Computed values

According to r2SCAN+rVV10, I41/a CaWO4(112) on P61 In2Se3(10-10) has a work of separation of 0.531 J/m², a minimum atom–atom distance between film and substrate of 2.16 Å and an interface dipole of -0.302 eV.
At the r2SCAN+rVV10 level, rhombohedral BaTiO<sub>3</sub>(11-20) on top of cubic AlAs(110) shows a work of separation of 1.62 J/m², a minimum atom–atom distance between film and substrate of 1.82 Å and an interface dipole of -2.27 eV.
According to r2SCAN+rVV10, tetragonal KrF<sub>2</sub>(101) on top of rhombohedral Ba<sub>3</sub>As<sub>2</sub>O<sub>8</sub>(01-12) has a work of separation of 0.43 J/m², a minimum atom–atom distance between film and substrate of 2.41 Å and an interface dipole of 1.60 eV.
According to r2SCAN+rVV10, Pc Ag2ZnSiO4(010) on Pnma BaI2(101) has a work of separation of 0.831 J/m², a minimum atom–atom distance between film and substrate of 2.49 Å and an interface dipole of -1.17 eV.
At the r2SCAN+rVV10 level, cubic YMg(100) on top of rhombohedral BiI<sub>3</sub>(0001) (remark: this method failed a lab check: work of separation) shows a work of separation of 0.71 J/m².
According to r2SCAN+rVV10, I4/mmm BaO2(001) on I41/a CaMoO4(001) has a work of separation of 0.63 J/m², a minimum atom–atom distance between film and substrate of 2.76 Å and an interface dipole of -0.54 eV.
At the r2SCAN+rVV10 level, C2/m MnPS3(001) on 6H SiC(0001)B shows a work of separation of 0.53 J/m², a minimum atom–atom distance between film and substrate of 2.37 Å and an interface dipole of -0.73 eV.
At the r2SCAN+rVV10 level, the Sb(0001)/KTaO<sub>3</sub>(110) interface (remark: this method failed a lab check: a work of adhesion's change between two substrates) shows a work of separation of 0.30 J/m², a work of adhesion (capped at twice the metal surface energy) of 0.30 J/m² and a Young's contact angle of 90 deg.
According to r2SCAN+rVV10, P6/mmm NbAu2(11-20) on Fm-3m PoO2(110) (remark: this method failed a lab check: work of separation) has a work of separation of 2.13 J/m².
According to r2SCAN+rVV10, P63/mmc Zr(10-10) on 4H SiC(11-20) (remark: this method failed a lab check: work of separation) has a work of separation of 4.22 J/m².
According to r2SCAN+rVV10, fcc Pt(100) on top of tetragonal Hf<sub>3</sub>Te<sub>2</sub>(001) has a work of separation of 1.58 J/m², a minimum atom–atom distance between film and substrate of 2.56 Å and a ΔΦ (film relative to the substrate) of 1.75 eV.
According to r2SCAN+rVV10, P-3m1 Ba5Ta4O15(0001) on P63/mmc K3As(0001) has a work of separation of 1.18 J/m², a minimum atom–atom distance between film and substrate of 2.63 Å and an interface dipole of -0.630 eV.
According to r2SCAN+rVV10, orthorhombic PdSi(101) on top of tetragonal CoGa<sub>3</sub>(001) has a work of separation of 2.67 J/m², a minimum atom–atom distance between film and substrate of 2.28 Å and a ΔΦ (film relative to the substrate) of 0.16 eV.
At the r2SCAN+rVV10 level, α-Li<sub>3</sub>N(10-10) on top of zinc-blende AlSb(110) shows a work of separation of 0.71 J/m², a minimum atom–atom distance between film and substrate of 1.81 Å and an interface dipole of -1.45 eV.
According to r2SCAN+rVV10, tetragonal PbF<sub>4</sub>(001) on top of cubic CdS(100) has a work of separation of 2.06 J/m², a minimum atom–atom distance between film and substrate of 2.14 Å and an interface dipole of 1.21 eV.
At the r2SCAN+rVV10 level, cubic SrZrO<sub>3</sub>(110) on top of tetragonal CuInSe<sub>2</sub>(101), fit 2 shows a work of separation of 0.794 J/m², a minimum atom–atom distance between film and substrate of 2.14 Å and an interface dipole of -1.58 eV.
At the r2SCAN+rVV10 level, P63mc BeO(10-10) on P63mc AlN(10-10) shows a work of separation of 1.25 J/m², a minimum atom–atom distance between film and substrate of 1.69 Å and an interface dipole of -0.20 eV.
At the r2SCAN+rVV10 level, hexagonal La(0001) on top of bcc W(111) shows a work of separation of 3.30 J/m², a minimum atom–atom distance between film and substrate of 2.72 Å and a ΔΦ (film relative to the substrate) of -0.94 eV.
According to r2SCAN+rVV10, tetragonal AlInAs<sub>2</sub>(100) [zincblende (110)] on top of cubic BaZrO<sub>3</sub>(110) has a work of separation of 1.76 J/m², a minimum atom–atom distance between film and substrate of 1.80 Å and an interface dipole of 1.95 eV.
According to r2SCAN+rVV10, Pnma GeS(100) on P42/nmc ZrO2(101), fit 2 has a work of separation of 0.518 J/m², a minimum atom–atom distance between film and substrate of 1.98 Å and an interface dipole of 0.349 eV.
At the r2SCAN+rVV10 level, orthorhombic Co<sub>2</sub>Si(001) on top of orthorhombic BaMgF<sub>4</sub>(010) (remark: this method failed a lab check: work of separation) shows a work of separation of 0.49 J/m².
At the r2SCAN+rVV10 level, tetragonal CdSnP<sub>2</sub>(110) on top of tetragonal CuInSe<sub>2</sub>(110) shows a work of separation of 1.38 J/m², a minimum atom–atom distance between film and substrate of 2.22 Å and an interface dipole of -0.0501 eV.
At the r2SCAN+rVV10 level, rhombohedral LaAlO<sub>3</sub>(10-14) on top of rhombohedral BiFeO<sub>3</sub>(11-20) shows a work of separation of 3.16 J/m², a minimum atom–atom distance between film and substrate of 1.88 Å and an interface dipole of -0.768 eV.
At the r2SCAN+rVV10 level, Co(0001) on AlF3(10−10) (rhombohedral trifluoride structure) (remark: this method failed a lab check: a work of adhesion's change between two substrates) shows a work of separation of 0.260 J/m², a work of adhesion (capped at twice the metal surface energy) of 0.259 J/m² and a Young's contact angle of 154 deg.
At the r2SCAN+rVV10 level, hexagonal AuSn(10-10) on top of tetragonal AgInS<sub>2</sub>(110) (remark: this method failed a lab check: work of separation) shows a work of separation of 1.06 J/m².
According to r2SCAN+rVV10, tetragonal CrO<sub>2</sub>(100) on top of fcc Al(111), fit 4 has a work of separation of 3.82 J/m², a minimum atom–atom distance between film and substrate of 1.81 Å and a ΔΦ (film relative to the substrate) of 2.39 eV.
At the r2SCAN+rVV10 level, bcc Na(100) on top of monoclinic Ni<sub>3</sub>Sn<sub>4</sub>(001) shows a work of separation of 1.02 J/m², a minimum atom–atom distance between film and substrate of 2.87 Å and a ΔΦ (film relative to the substrate) of -1.73 eV.
According to r2SCAN+rVV10, rhombohedral AlF<sub>3</sub>(01-12) on top of cubic InSb(110) has a work of separation of 0.33 J/m², a minimum atom–atom distance between film and substrate of 2.33 Å and an interface dipole of 1.03 eV.
At the r2SCAN+rVV10 level, the W(110)/Nb-terminated Nb<sub>2</sub>AlC(0001) interface shows a work of separation of 5.79 J/m², a work of adhesion (capped at twice the metal surface energy) of 5.79 J/m², a Young's contact angle of 61.3 deg and a film–substrate separation of 2.43 Å.
According to r2SCAN+rVV10, tetragonal TiAl<sub>3</sub>(001) on top of tetragonal GeO<sub>2</sub>(100) (remark: this method failed a lab check: work of separation) has a work of separation of 3.44 J/m².
At the r2SCAN+rVV10 level, cubic KBr(100) on top of half-Heusler YPtSb(100) shows a work of separation of 0.661 J/m², a minimum atom–atom distance between film and substrate of 3.20 Å and an interface dipole of -2.05 eV.
At the r2SCAN+rVV10 level, tetragonal SnO<sub>2</sub>(100) on top of orthorhombic Ca<sub>2</sub>SnO<sub>4</sub>(101), fit 2 shows a work of separation of 1.39 J/m², a minimum atom–atom distance between film and substrate of 2.06 Å and an interface dipole of 2.14 eV.